Au$_{4}$FBr$_{3}$ (Cmm2, orthorhombic), neutral vacant Au site (next to 1 F), 32-atom cell, from the pure elements
functional: r²SCAN+D4+SOC
remark: doubtful: it includes the strain energy of another functional's geometry
formation enthalpy: -0.19 eV